Simulation summary

## Mg7Zn in I4/mmm
r2SCAN results
plasma frequency: 7.75 eV
root-mean-square Fermi velocity: 11.3 ×10⁵ m/s
bulk resistivity × electron mean free path: 9.51 ×10⁻¹⁶ Ω m²
lowest plasma frequency ω$_{p}$: 7.67 eV
largest intraband plasma frequency: 7.89 eV
resistivity–mean free path product along the best axis: 9.35 ×10⁻¹⁶ Ω m²

## monoclinic VTaP$_{4}$ in Cm, no. 8
r2SCAN results
plasma frequency: 1.04 eV
root-mean-square Fermi velocity: 3.31 ×10⁵ m/s
bulk resistivity × electron mean free path: 175 ×10⁻¹⁶ Ω m²
lowest plasma frequency ω$_{p}$: 0.61 eV
largest intraband plasma frequency: 1.44 eV
resistivity–mean free path product along the best axis: 108 ×10⁻¹⁶ Ω m²

## tetragonal ZnNiNb$_{2}$ in P4/mmm, no. 123
r2SCAN results
plasma frequency: 5.85 eV
root-mean-square Fermi velocity: 4.70 ×10⁵ m/s
bulk resistivity × electron mean free path: 7.45 ×10⁻¹⁶ Ω m²
lowest plasma frequency ω$_{p}$: 4.33 eV
largest intraband plasma frequency: 6.47 eV
resistivity–mean free path product along the best axis: 5.87 ×10⁻¹⁶ Ω m²

## Fe3Co in P2/m
r2SCAN results
plasma frequency: 6.25 eV
root-mean-square Fermi velocity: 7.29 ×10⁵ m/s
bulk resistivity × electron mean free path: 10.9 ×10⁻¹⁶ Ω m²
lowest plasma frequency ω$_{p}$: 5.94 eV
largest intraband plasma frequency: 6.49 eV
resistivity–mean free path product along the best axis: 9.45 ×10⁻¹⁶ Ω m²

## orthorhombic Ru$_{5}$V$_{2}$As in Pbam, no. 55
r2SCAN results
plasma frequency: 2.57 eV
root-mean-square Fermi velocity: 3.09 ×10⁵ m/s
bulk resistivity × electron mean free path: 24.0 ×10⁻¹⁶ Ω m²
lowest plasma frequency ω$_{p}$: 2.18 eV
largest intraband plasma frequency: 2.77 eV
resistivity–mean free path product along the best axis: 20.4 ×10⁻¹⁶ Ω m²

## tetragonal In$_{4}$CuCa$_{5}$ in P4/mmm, no. 123
r2SCAN results
plasma frequency: 5.69 eV
root-mean-square Fermi velocity: 8.19 ×10⁵ m/s
bulk resistivity × electron mean free path: 13.4 ×10⁻¹⁶ Ω m²
lowest plasma frequency ω$_{p}$: 5.23 eV
largest intraband plasma frequency: 5.91 eV
resistivity–mean free path product along the best axis: 12.3 ×10⁻¹⁶ Ω m²

## La2InAl3 in Fmmm
r2SCAN results
plasma frequency: 3.41 eV
root-mean-square Fermi velocity: 4.80 ×10⁵ m/s
bulk resistivity × electron mean free path: 21.5 ×10⁻¹⁶ Ω m²
lowest plasma frequency ω$_{p}$: 2.79 eV
largest intraband plasma frequency: 3.78 eV
resistivity–mean free path product along the best axis: 17.8 ×10⁻¹⁶ Ω m²

## hexagonal AlCuSc in P$\bar{6}$2m, no. 189
r2SCAN results
plasma frequency: 3.85 eV
root-mean-square Fermi velocity: 5.21 ×10⁵ m/s
bulk resistivity × electron mean free path: 18.0 ×10⁻¹⁶ Ω m²
lowest plasma frequency ω$_{p}$: 2.42 eV
largest intraband plasma frequency: 5.72 eV
resistivity–mean free path product along the best axis: 8.48 ×10⁻¹⁶ Ω m²

## tetragonal RuMoMg$_{2}$ in P4mm, no. 99
r2SCAN results
plasma frequency: 3.30 eV
root-mean-square Fermi velocity: 4.91 ×10⁵ m/s
bulk resistivity × electron mean free path: 22.5 ×10⁻¹⁶ Ω m²
lowest plasma frequency ω$_{p}$: 1.60 eV
largest intraband plasma frequency: 3.88 eV
resistivity–mean free path product along the best axis: 16.3 ×10⁻¹⁶ Ω m²

## monoclinic BiPbPd$_{2}$ in Cm, no. 8
r2SCAN results
plasma frequency: 4.05 eV
root-mean-square Fermi velocity: 6.23 ×10⁵ m/s
bulk resistivity × electron mean free path: 20.0 ×10⁻¹⁶ Ω m²
lowest plasma frequency ω$_{p}$: 3.37 eV
largest intraband plasma frequency: 4.51 eV
resistivity–mean free path product along the best axis: 17.1 ×10⁻¹⁶ Ω m²

## tetragonal RhCoNb$_{2}$ in P4/mmm, no. 123
r2SCAN results
plasma frequency: 5.60 eV
root-mean-square Fermi velocity: 4.85 ×10⁵ m/s
bulk resistivity × electron mean free path: 8.20 ×10⁻¹⁶ Ω m²
lowest plasma frequency ω$_{p}$: 4.24 eV
largest intraband plasma frequency: 6.17 eV
resistivity–mean free path product along the best axis: 6.81 ×10⁻¹⁶ Ω m²

## orthorhombic Pb$_{3}$Pt$_{2}$NiYbLa$_{2}$ in Amm2, no. 38
r2SCAN results
plasma frequency: 2.19 eV
root-mean-square Fermi velocity: 2.23 ×10⁵ m/s
bulk resistivity × electron mean free path: 28.9 ×10⁻¹⁶ Ω m²
lowest plasma frequency ω$_{p}$: 1.53 eV
largest intraband plasma frequency: 3.06 eV
resistivity–mean free path product along the best axis: 16.0 ×10⁻¹⁶ Ω m²